DFT results

| Crystal | Symmetry | Functional | Result |
|---|---|---|---|
| SrRhGe3 | I4mm, tetragonal | r2SCAN | ε_2 at 0.5 eV excluding the intraband (Drude) term 54; ε_2 at 0.75 eV excluding the intraband (Drude) term 56; ε_2 at 1 eV excluding the intraband (Drude) term 45; ε_2 at 1.25 eV excluding the intraband (Drude) term 52; ε_2 at 1.5 eV excluding the intraband (Drude) term 26; ε_2 at 2 eV excluding the intraband (Drude) term 9.9 |
| Ca2Ni6SiB | R-3m, rhombohedral | r2SCAN | ε_2 at 0.5 eV excluding the intraband (Drude) term 83; ε_2 at 0.75 eV excluding the intraband (Drude) term 69; ε_2 at 1 eV excluding the intraband (Drude) term 42; ε_2 at 1.25 eV excluding the intraband (Drude) term 28; ε_2 at 1.5 eV excluding the intraband (Drude) term 25; ε_2 at 2 eV excluding the intraband (Drude) term 15 |
| Sr2MgAu3Sb4 | P-4m2, tetragonal | r²SCAN+rVV10 | ε_2 at 0.5 eV excluding the intraband (Drude) term 20; ε_2 at 0.75 eV excluding the intraband (Drude) term 9.2; ε_2 at 1 eV excluding the intraband (Drude) term 7.6; ε_2 at 1.25 eV excluding the intraband (Drude) term 7.1; ε_2 at 1.5 eV excluding the intraband (Drude) term 9.0; ε_2 at 2 eV excluding the intraband (Drude) term 15 |
| SrPdPtSn | R3m | r2SCAN | ε_2 at 0.5 eV excluding the intraband (Drude) term 32; ε_2 at 0.75 eV excluding the intraband (Drude) term 12; ε_2 at 1 eV excluding the intraband (Drude) term 6.1; ε_2 at 1.25 eV excluding the intraband (Drude) term 4.2; ε_2 at 1.5 eV excluding the intraband (Drude) term 7.2; ε_2 at 2 eV excluding the intraband (Drude) term 6.7 |
| Sc3IrO | Cmcm, orthorhombic | r2SCAN | ε_2 at 0.5 eV excluding the intraband (Drude) term 56; ε_2 at 0.75 eV excluding the intraband (Drude) term 35; ε_2 at 1 eV excluding the intraband (Drude) term 23; ε_2 at 1.25 eV excluding the intraband (Drude) term 22; ε_2 at 1.5 eV excluding the intraband (Drude) term 23; ε_2 at 2 eV excluding the intraband (Drude) term 13 |
| Nb3V8Ru | R3m, rhombohedral | r2SCAN | ε_2 at 3 eV excluding the intraband (Drude) term 20; ε_2 at 5 eV excluding the intraband (Drude) term 13 |
| Sc2GeTe | R3m | r2SCAN | ε_2 at 3 eV excluding the intraband (Drude) term 12; ε_2 at 5 eV excluding the intraband (Drude) term 8.3 |
| Sr2Zn5Al3 | P-4m2 | r2SCAN | ε_2 at 0.5 eV excluding the intraband (Drude) term 67; ε_2 at 0.75 eV excluding the intraband (Drude) term 42; ε_2 at 1 eV excluding the intraband (Drude) term 27; ε_2 at 1.25 eV excluding the intraband (Drude) term 16; ε_2 at 1.5 eV excluding the intraband (Drude) term 18; ε_2 at 2 eV excluding the intraband (Drude) term 21 |
| LaMg4Ir2 | P42/mnm | r2SCAN | ε_2 at 3 eV excluding the intraband (Drude) term 13; ε_2 at 5 eV excluding the intraband (Drude) term 5.6 |
| BaMg3Ag | P2_1/m, monoclinic | r2SCAN | ε_2 at 0.5 eV excluding the intraband (Drude) term 90; ε_2 at 0.75 eV excluding the intraband (Drude) term 57; ε_2 at 1 eV excluding the intraband (Drude) term 41; ε_2 at 1.25 eV excluding the intraband (Drude) term 34; ε_2 at 1.5 eV excluding the intraband (Drude) term 22; ε_2 at 2 eV excluding the intraband (Drude) term 14 |
| ScTiB4 | Immm, orthorhombic | r2SCAN | ε_2 at 3 eV excluding the intraband (Drude) term 12; ε_2 at 5 eV excluding the intraband (Drude) term 11 |
| LaCu3Mn4O12 | Im-3 | r²SCAN+U | ε_2 at 3 eV excluding the intraband (Drude) term 6.2; ε_2 at 5 eV excluding the intraband (Drude) term 6.1 |
| VW5Mo4 | P4/mmm, tetragonal | r2SCAN | ε_2 at 3 eV excluding the intraband (Drude) term 24; ε_2 at 5 eV excluding the intraband (Drude) term 24 |
| MgBi2 | Cmcm, orthorhombic | r²SCAN+rVV10 | ε_2 at 0.5 eV excluding the intraband (Drude) term 16; ε_2 at 0.75 eV excluding the intraband (Drude) term 23; ε_2 at 1 eV excluding the intraband (Drude) term 32; ε_2 at 1.25 eV excluding the intraband (Drude) term 37; ε_2 at 1.5 eV excluding the intraband (Drude) term 25; ε_2 at 2 eV excluding the intraband (Drude) term 16 |
| LaMg2Sn2 | P4/mmm, tetragonal | r2SCAN | ε_2 at 3 eV excluding the intraband (Drude) term 14; ε_2 at 5 eV excluding the intraband (Drude) term 7.0 |
| TmAgSi | P-62m, hexagonal | r2SCAN | ε_2 at 3 eV excluding the intraband (Drude) term 20; ε_2 at 5 eV excluding the intraband (Drude) term 7.9 |